Compound  Space group  Theory  Remark  Total magnetization [μB per formula unit]
Cs2BaUSe4  P2/m  r2SCAN+rVV10  -  2.0
K2Pd2Sb  P4/nmm  r2SCAN  -  0.00
MgCrV(PO<sub>4</sub>)<sub>2</sub>(OH)<sub>2</sub>  #2  r2SCAN+U  -  0.00
cristobalite-like BPO<sub>4</sub>  -  r2SCAN+rVV10  -  0.00
spinel MnTi<sub>2</sub>O<sub>4</sub>  -  PBEsol  another spin order may be lower  3.69
La<sub>4</sub>NiMn<sub>3</sub>O<sub>12</sub>  #148  r2SCANh  -  13.0
Hf<sub>5</sub>Cr<sub>3</sub>Zn<sub>4</sub>N<sub>4</sub>  #8  HSE06  another spin order may be lower  8.54
ZrMnPd<sub>6</sub>  #123  r2SCAN  other calculations of this phase find no net moment  4.50
ScZrSe<sub>2</sub>  #187  PBEsol  -  0.00
CaPbRu<sub>2</sub>O<sub>6</sub>  #44  PBE  another spin order may be lower  3.15
Ba2CeMnO5  Imma  r2SCAN+U  -  0.00
KScO<sub>2</sub>  #166  r2SCAN  -  0.00
FeNi3  I4/mmm  PBEsol+SOC  -  4.47
Th<sub>3</sub>Mg<sub>2</sub>Zn<sub>9</sub>  #71  r2SCAN  -  0.00
Y<sub>4</sub>N<sub>2</sub>Te<sub>2</sub>S  #12  r2SCAN+rVV10  -  0.00
KIn3CrMo11S12  P1  r2SCAN+rVV10  -  0.00
TiTa<sub>2</sub>B<sub>6</sub>  #191  r2SCAN  -  0.00
Be<sub>2</sub>SiO<sub>4</sub>  #11  r2SCAN  -  0.00
Mn<sub>2</sub>Ga<sub>2</sub>Se<sub>5</sub>  #164  r2SCAN+rVV10  -  0.00
Ba6SrCa2Al6O18  R-3m  r2SCAN  -  0.00
GaSBr  P3m1  HSE06+D3  -  0.00
ScGa<sub>2</sub>RhO<sub>6</sub>  #164  r2SCAN  -  0.00
KLaPt<sub>2</sub>O<sub>6</sub>  #12  r2SCAN+rVV10  -  0.00
RbHf<sub>2</sub>N<sub>3</sub>  #164  PBEsol  -  0.00